Calculated properties

- ZrSn2O6 (P-31m): PET-OMAD-S (machine-learned potential) wavenumber of the lowest-lying optical phonon at the Brillouin zone centre (negative if imaginary) 97.59 cm⁻¹, linear CTE α_avg (300 K) 4.841 ppm/°C, Grüneisen parameter at 300 K 1.010, C_p at 300 K 173.97 J/(mol K), standard entropy at 298.15 K 166.14 J/(mol K)
- TaMoTe4 (Amm2): PBEsol+DMFT Sommerfeld coefficient 8.658 mJ/(mol K²)
- SrCo2Sn2 (I4/mmm): PBEsol+DMFT Sommerfeld coefficient 11.740 mJ/(mol K²)
- BaCu9Ge4 (I4/mcm): DFT (r2SCAN) E_hull 0.0 meV per atom, atomisation energy per atom 3.92 eV/atom, density of states at the Fermi level 0.18 per eV per atom, unrenormalized Sommerfeld coefficient γ_0 6.0 mJ/(mol K²), ρ 8.08 g/cc
- La2Cu4Al5 (Fmmm): DFT (r2SCAN) E_hull 79 meV per atom, atomisation energy per atom 4.15 eV/atom, density of states at the Fermi level 0.34 per eV per atom, unrenormalized Sommerfeld coefficient γ_0 8.9 mJ/(mol K²), ρ 5.42 g/cc
- NaAg3S2 (Fd-3m): DFT (r2SCAN) vibrational entropy at 50 K 72.0 J/(mol K), vibrational entropy at 100 K 134.4 J/(mol K), vibrational entropy at 200 K 220.2 J/(mol K), vibrational entropy at 298 K 275.4 J/(mol K), vibrational entropy at 600 K 378.0 J/(mol K), vibrational entropy at 1000 K 453.6 J/(mol K)
- Ca5MgIn6 (Immm): DFT (r2SCAN) E_hull 31 meV per atom, atomisation energy per atom 2.73 eV/atom, density of states at the Fermi level 0.33 per eV per atom, unrenormalized Sommerfeld coefficient γ_0 9.2 mJ/(mol K²), ρ 4.63 g/cc
- LaIrAl3 (I4mm): DFT (r2SCAN) E_hull 94 meV per atom, atomisation energy per atom 5.11 eV/atom, density of states at the Fermi level 0.56 per eV per atom, unrenormalized Sommerfeld coefficient γ_0 6.60 mJ/(mol K²), ρ 6.76 g/cc, DFT+SOC formation energy -0.746 eV/atom
- LaCoZn (P-6m2): PBEsol+DMFT Sommerfeld coefficient 9.177 mJ/(mol K²)
- avogadrite (KBF4): DFT (r2SCAN) constant-volume heat capacity (Cv, 50 K) 39.6 J/(mol K), constant-volume heat capacity (Cv, 100 K) 65.4 J/(mol K), constant-volume heat capacity (Cv, 200 K) 91.2 J/(mol K), constant-volume heat capacity (Cv, 298 K) 108.0 J/(mol K), constant-volume heat capacity (Cv, 600 K) 133.2 J/(mol K), constant-volume heat capacity (Cv, 1000 K) 142.8 J/(mol K) [experiment: heat capacity = 112.1 J/(mol K) (orthorhombic, 298 K)]
- CePd3In2 (Pnma): DFT (r2SCAN) E_hull 0.0 meV per atom, atomisation energy per atom 4.28 eV/atom, density of states at the Fermi level 0.44 per eV per atom, unrenormalized Sommerfeld coefficient γ_0 6.24 mJ/(mol K²), ρ 9.63 g/cc
- VWB2 (Imm2): PBEsol+DMFT Sommerfeld coefficient 5.436 mJ/(mol K²)